Crystal & Symmetry & System & Theory & Remark & Result & experiment \\
\hline
SrCdSCl2 & P2/m & - & r²SCAN+rVV10 & - & E$_f$ -1.91 eV/atom & - \\
glassy Zn$_{0.61}$In$_{0.33}$W$_{0.06}$O$_{1.29}$ & - & - & r²SCAN+rVV10 & a learned potential made the glass & ⟨Z*⟩ of In 3.23 e; ⟨Z*⟩ of O -2.12 e; ⟨Z*⟩ of W 6.16 e; ⟨Z*⟩ of Zn 2.13 e & - \\
Cs2Cu2US4 & C2/m & - & r²SCAN+rVV10 & - & electron DOS mass m$_{de}$ 5.3 m0; N$_c$ at room temperature 3e+20 cm⁻³; energy offset of the next same-spin conduction band 0.15 eV; hole mass 1.9 m0; valence-band density-of-states effective mass 4.9 m0; valence band effective density of states N$_v$ at room temperature 2.7e+20 cm⁻³ & - \\
Rb4Fe2O5 & C2/c & (11-1) surface, ending in RbO over Rb & r²SCAN+U & - & outward displacement of the outermost O atoms relative to the slab centre -0.09 Å; outward displacement of the outermost Rb atoms relative to the slab centre 0.03 Å & - \\
MnTe2O5 & Pbcn & neutral Mn vacancy, Mn-rich & r²SCAN+U & - & total moment difference (final − initial) 7 μB & - \\
Al2TiS4 & P4122 & - & r²SCAN+rVV10 & - & E$_f$ -1.32 eV/atom & - \\
monoclinic Ba$_2$AcPuO$_6$ & P2$_1$/c & - & HSE06 hybrid DFT & - & theoretical band gap 3.27 eV & - \\
NiIr2Zn & Cm & - & r2SCAN meta-GGA & - & reflectance at 450 nm 60 %; reflectance at 550 nm 65 %; reflectance at 633 nm 65 %; reflectance at 650 nm 65 % & - \\
MnZn5 & P4/mmm & - & r2SCAN meta-GGA & - & net spin moment 0.57 μ_B/atom & - \\
ScGe2InSe5 & P3m1 & on the lattice of ScGe2BiSe5 & TASK & - & density of states N(E) averaged over approximately E$_F$ ± 0.2 eV 0.246 states/eV per atom & - \\
rhombohedral ZnO & R3m & electron carriers & r²SCAN + spin-orbit coupling & - & thermopower at 600 K for a doping level of 1e+18 cm⁻³ -376 uV/K; thermopower at 600 K for a doping level of 1e+19 cm⁻³ -190 uV/K; thermopower at 600 K for a doping level of 1e+20 cm⁻³ -63 uV/K & - \\
cubic Ca$_3$Co$_4$Ga$_4$ & I$\bar{4}$3m & - & r2SCAN meta-GGA & - & real part of the dielectric constant at a wavelength of 633 nm -0.86; imaginary part of the dielectric constant at a wavelength of 633 nm 17 & - \\
orthorhombic KCaPO$_4$ & Pnma & - & HSE06 hybrid DFT & - & theoretical min. direct gap 7.22 eV; theoretical E$_{gap}$ with SO coupling 7.22 eV & - \\
tetragonal HfRh$_4$Zn$_3$ & P4/mmm & (101) slab, outermost layer half a plane of Rh, subsurface HfZn & r2SCAN meta-GGA & - & work function φ 4.17 eV & - \\
VFeCoRh & I-4m2 & - & r2SCAN meta-GGA & - & G 75.7 GPa; Young's modulus E 200 GPa; Poisson's coefficient ν 0.32; crystal density 8.88 g/cm^3; bulk modulus of elasticity 183 GPa; elastic anisotropy index Aᵁ 2.3 & - \\
1T-HfTe$_2$ & P$\bar{3}$m1 & under an applied pressure of 0.5 GPa & DFT-LDA & - & lowest optical phonon frequency at Γ (imaginary shown as negative) 106.8 1/cm & - \\
Na2BaCuV2O8 & C2/c & - & r2SCAN meta-GGA & - & E above hull 1 meV per atom; cohesive energy 5.30 eV/atom; crystal density 4.24 g/cm^3 & - \\
high-pressure delta-V$_2$O$_5$ & - & (010)-plane biaxial strain: +3% & r2SCAN meta-GGA & - & lowest optical phonon frequency at Γ (imaginary shown as negative) 67.85 1/cm; average electronic part of the relative permittivity 7.619; mean long-wavelength refractive index 2.760 & unstrained V2O5 (Pmmn): electronic permittivity 4, refractive index 2.42 \\
Y4TeS3 & P63/mmc & - & r2SCAN meta-GGA & - & phonon energy at which the cumulative resistivity at 77 K reaches 50% of its total 14 meV & - \\
ilmenite-type LiTaO3 & R-3 & - & r²SCAN + spin-orbit coupling & - & energy separation of the spin-split valence bands 0.00 meV; spin-splitting coefficient α$_{VB}$ 0.00 eV Å; conduction-electron spin splitting 0.00 meV; spin-splitting parameter α of the conduction band 0.00 eV Å & - \\
orthorhombic MoGe & Pnma & - & r2SCAN meta-GGA & - & average volume per atom 16.1 Å³ per atom & - \\
orthorhombic WHg$_2$TlF$_6$ & Immm & (001) slab, 9.7 Å slab & rev-vdW-DF2 & - & work function φ 4.08 eV & - \\
rhombohedral ordered Mg$_2$Ge$_{0.5}$Si$_{0.5}$ & R$\bar{3}$m & - & Boltzmann equation in the hybrid HSE06 & - & off-diagonal fraction κ$_{OD}$/κ$_L$ at room temperature from phonon Boltzmann transport at the HSE06 level 3.37 %; ratio of maximum to minimum directional lattice thermal conductivity at room temperature from the Boltzmann transport equation with HSE06 1.12; LTC in the most thermally resistive direction at room temperature from the phonon Boltzmann equation at the HSE06 level 6.08 W m⁻¹ K⁻¹; mean frequency-normalised phonon linewidth at room temperature from HSE06 Boltzmann transport 1.41 %; HSE06 lattice thermal conductivity κ$_{lat}$ at room temperature, averaged over x, y and z 6.6 W m⁻¹ K⁻¹ & - \\
tetragonal CaLaRu$_2$Si$_2$ & P4mm & - & r2SCAN meta-GGA & - & reflectance at 450 nm 38 %; reflectance at 550 nm 49 %; reflectance at 633 nm 51 %; reflectance at 650 nm 49 % & - \\